First-principles data

1. Ag-Au compound Ag2Au3 (C2/m): r²SCAN interband ε2 at 3 eV 5.8, interband ε2 at 5 eV 4.3
2. β-silver orthovanadate: HSE06 computed energy band gap 2.09 eV
3. gold aluminum germanide (Au4AlGe) (C2/c): r²SCAN Fermi-level DOS projected onto Au 5d orbitals (per eV per Au atom) 0.091, Fermi-level DOS projected onto Al 3p orbitals (per eV per Al atom) 0.31, Fermi-level DOS projected onto Ge 4s orbitals (per eV per Ge atom) 0.081, Fermi-level DOS projected onto Ge 4p orbitals (per eV per Ge atom) 0.48
4. AlN (R3m): r²SCAN shifted to the HSE06 gap E_onset (direct absorption, α = 1/μm) 5.62 eV, computed absorption onset energy minus bandgap 0.51 eV, E_onset (direct absorption, α = 10/μm) 6.23 eV, α_direct at λ = 589 nm 0.00 per μm, maximum theoretical PV efficiency for a 0.5-micrometer-thick absorber (direct absorption only) 0.0 %